Simulation summary

According to DFT-r2SCAN, HfSn3 (P2/m) has a conventional cell volume (Z = 2) of 211.9 Å³.

At the r2SCAN+rVV10 level, monoclinic TiZrZn$_2$Te$_6$ (Pm, #6) shows a conventional cell volume of 2283 Å³ and a number of formula units Z of 8.